Computed values

LiAlTe2 (space group I-42d), start: r²SCAN by GW (G0W0 from r2SCAN) => calculated band gap 3.74 eV
YScSi₂O₇ (space group C2/m), C2-ordered, unlike-pair fraction 67% by GGA-PBE => calculated band gap 4.63 eV